Calculated properties

CuLaS2 (space group P21/c, No. 14), F_S defect, Wyckoff site 4e at 0.09, 0.73, 0.5, growth conditions giving the lowest defect formation energy / r2SCAN with HSE06 band edges (remark: further charges may be stable) / formation energy with Fermi level in mid gap: 1.37 eV
Zn3SeS2 (space group Cc, No. 9), F_Se defect, defect formation energy minimized over growth conditions / r2SCAN with HSE06 band edges / formation energy with Fermi level in mid gap: 1.12 eV
MgCdTe2 (space group R3m), Cr on Mg's site, in the growth that favours it most / r2SCAN+rVV10 with HSE06 band edges / formation energy with Fermi level in mid gap: 0.90 eV
platinum disulfide (space group R-3m, No. 166), H_i defect, defect formation energy minimized over growth conditions / r2SCAN+rVV10 with HSE06 band edges / formation energy with Fermi level in mid gap: 1.27 eV
magnesium germanium nitride (space group Cm, No. 8), Li_Mg defect, Wyckoff position 2a at (0.25, 0, 0.75), chemical potentials set by the host's decomposition phases / r2SCAN with HSE06 band edges (remark: further charges may be stable) / formation energy with Fermi level in mid gap: 1.45 eV
Rh2HgSe4 (space group Fd-3m, No. 227), Se_i defect, defect formation energy minimized over growth conditions / r2SCAN with HSE06 band edges (remark: further charges may be stable) / formation energy with Fermi level in mid gap: 2.04 eV
Ge2SiAs3 (space group C2/m, No. 12), S_As defect, 4i site at (0.34, 0, 0.33), under the growth conditions most favorable for the defect / r2SCAN+rVV10 with HSE06 band edges / formation energy with Fermi level in mid gap: 1.22 eV
niobium dioxide (space group P21/c, No. 14), V_O defect, Wyckoff site 4e at 0.12, 0.73, 0.4, growth conditions giving the lowest defect formation energy / r2SCAN with HSE06 band edges (remark: further charges may be stable) / formation energy with Fermi level in mid gap: 2.14 eV
ZnSr2S3 (space group Pnma, No. 62), S_Zn defect, defect formation energy minimized over growth conditions / r2SCAN with HSE06 band edges (remark: further charges may be stable) / formation energy with Fermi level in mid gap: 1.15 eV
praseodymium oxybromide (space group P4/nmm, No. 129), Se_Br defect, defect formation energy minimized over growth conditions / r2SCAN+rVV10 with HSE06 band edges / formation energy with Fermi level in mid gap: 0.23 eV
ordered ZnSe0.75S0.25 (space group P-43m, No. 215), V_Se defect, defect formation energy minimized over growth conditions / r2SCAN with HSE06 band edges (remark: further charges may be stable) / formation energy with Fermi level in mid gap: 2.03 eV
InPS4 (space group I-4), S on In's site, in the growth that favours it most / r2SCAN with HSE06 band edges / formation energy with Fermi level in mid gap: 1.19 eV
CdCu2GeTe2Se2 (space group C2, No. 5), In_Cd defect, defect formation energy minimized over growth conditions / r2SCAN+rVV10 with HSE06 band edges / formation energy with Fermi level in mid gap: 0.36 eV
ordered Mg0.2Hg0.4Cd0.4Se (space group I-4m2, No. 119), V_Cd defect, defect formation energy minimized over growth conditions / r2SCAN+rVV10 with HSE06 band edges / formation energy with Fermi level in mid gap: 1.79 eV
AgBiSCl2 (space group Cmcm), Ag on Bi's site, in the growth that favours it most / r2SCAN with HSE06 band edges (remark: further charges may be stable) / formation energy with Fermi level in mid gap: 0.38 eV
yttrium platinum antimonide (space group F-43m, No. 216), H_i defect, defect formation energy minimized over growth conditions / r2SCAN with HSE06 band edges / formation energy with Fermi level in mid gap: 1.60 eV
B1 magnesium sulfide, Cu_Mg defect, defect formation energy minimized over growth conditions / r2SCAN with HSE06 band edges / formation energy with Fermi level in mid gap: 0.71 eV
strontium gallate (space group P21/c, No. 14), V_O defect, Wyckoff site 4e at 0.45, 0.14, 0.47, growth conditions giving the lowest defect formation energy / r2SCAN with HSE06 band edges (remark: further charges may be stable) / formation energy with Fermi level in mid gap: 0.00 eV
cubic diamond (carbon), Ag_i defect, defect formation energy minimized over growth conditions / r2SCAN with HSE06 band edges / formation energy with Fermi level in mid gap: 26.06 eV
cadmium germanium nitride (space group I-42d, No. 122), Ge_i defect, assuming phase equilibrium with the bulk decomposition products / r2SCAN with HSE06 band edges (remark: further charges may be stable) / formation energy with Fermi level in mid gap: 4.17 eV
Cu2CdSiS4 (space group Pmn21), P on Si's site, in the growth that favours it most / r2SCAN with HSE06 band edges (remark: further charges may be stable) / formation energy with Fermi level in mid gap: 0.95 eV
chalcopyrite CuGaS2 (space group I-42d), Co on Cu's site, in the growth that favours it most / r2SCAN with HSE06 band edges / formation energy with Fermi level in mid gap: 0.25 eV
Ca5Al2P6 (space group Pbam), Ca vacancy, site 4g at 0.18 0.51 0, in the growth that favours it most / r2SCAN with HSE06 band edges (remark: further charges may be stable) / formation energy with Fermi level in mid gap: 1.56 eV
LaAgOS (space group P4/nmm), N on O's site, in the growth that favours it most / r2SCAN with HSE06 band edges (remark: The perfect crystal gains by a distortion that a defect or a carrier set off in another calculation, so it is probably unstable at 0 K, and these numbers are for the undistorted form) / formation energy with Fermi level in mid gap: 3.12 eV
CuCaAs (space group P63/mmc, No. 194), H_i defect, defect formation energy minimized over growth conditions / r2SCAN with HSE06 band edges / formation energy with Fermi level in mid gap: 0.64 eV
ordered Mg0.5Zn0.5O (space group R-3m, No. 166), Mg_Zn defect, defect formation energy minimized over growth conditions / r2SCAN with HSE06 band edges (remark: Its formation energy is below zero at every Fermi level, so either the crystal takes up this defect in bulk, or a competing phase that would limit it isn't listed) / formation energy with Fermi level in mid gap: -0.32 eV
orthorhombic Sb2Se3 (space group Pnma), F on Se's site, site 4c at 0.24 0.25 0.23, in the growth that favours it most / r2SCAN+rVV10 with HSE06 band edges (remark: The perfect crystal gains by a distortion that a defect or a carrier set off in another calculation, so it is probably unstable at 0 K, and these numbers are for the undistorted form) / formation energy with Fermi level in mid gap: 0.74 eV
double perovskite DyBa2SbO6, Dy_Ba defect, defect formation energy minimized over growth conditions / r2SCAN with HSE06 band edges (remark: further charges may be stable) / formation energy with Fermi level in mid gap: 1.83 eV
Ba2MgB2O6 (space group R-3m, No. 166), Be_B defect, defect formation energy minimized over growth conditions / r2SCAN with HSE06 band edges (remark: further charges may be stable) / formation energy with Fermi level in mid gap: -0.48 eV
BeZnGe2As4 (space group I-42m), Be on Zn's site, in the growth that favours it most / r2SCAN with HSE06 band edges / formation energy with Fermi level in mid gap: -0.04 eV
LaAgOTe (space group P4/nmm), O on Te's site, in the growth that favours it most / r2SCAN with HSE06 band edges / formation energy with Fermi level in mid gap: 1.18 eV
NaCuTiS3 (space group Pnma), Ho on Na's site, in the growth that favours it most / r2SCAN with HSE06 band edges (remark: further charges may be stable) / formation energy with Fermi level in mid gap: 0.61 eV